DFT results

compound & symmetry & theory & cohesive energy [eV/atom] \\
\hline
Br$_2$GeH$_2$ & C2/m & AFQMC & 2.626 \\